formula; space group; method; result
SiO2; P6222; PBE; "conventional cell volume 128.0 Å³; number of formula units Z 3; volume per atom 14.22 Å³"
N4NbTa2Zr; Cmmm; r2SCAN; cell volume V (Z = 2) 175.9 Å³